First-principles data

* hexagonal Sn₆SiO₈ [#186]: HSEsol volume of the unit cell (30 atoms) 531.3 Å³
* rock-salt SrO [Fm-3m]: r2SCAN volume of the unit cell (8 atoms) 138.1 Å³